Computed values

When CaCu2O2 (I41/amd, tetragonal) is calculated with DFT (r2SCAN), the mean Bader atomic volume of calcium is 12.1 Å³, the mean Bader atomic volume of copper is 13.7 Å³ and the mean Bader atomic volume of oxygen is 12.9 Å³.
When Hf5Sb9 (P4/n, tetragonal) is calculated with DFT (r2SCAN), the mean Bader atomic volume of hafnium is 15.7 Å³ and the mean Bader atomic volume of antimony is 28.8 Å³.
We ran r²SCAN+rVV10 on Rb3MgGe2Br9 (P-3m1) and found that its mean Bader atomic volume of rubidium is 30.8 Å³, its mean Bader atomic volume of magnesium is 5.9 Å³, its mean Bader atomic volume of germanium is 16.4 Å³ and its mean Bader atomic volume of bromine is 38.4 Å³.
We ran r²SCAN+rVV10 on BaCe2Se3 (P-3m1, trigonal) and found that its mean Bader atomic volume of barium is 27.7 Å³, its mean Bader atomic volume of cerium is 22.9 Å³ and its mean Bader atomic volume of selenium is 34.8 Å³.